| Formula | Symmetry | Method | Result |
|---|---|---|---|
| GaAl6NP6 | Cm | MACE-MPA-0 (machine-learned potential) | conventional cell volume (28 atoms) 531.8 Å³ |
| Ca2MgO3 | Immm | r2SCAN+D4 | conventional cell volume (Z = 2) 147.2 Å³ |